DFT results

compound & symmetry & functional & volume per atom [A^3/atom] \\
\hline
BeCdSSe & Pmc21 & SCAN+rVV10 & 20.5 \\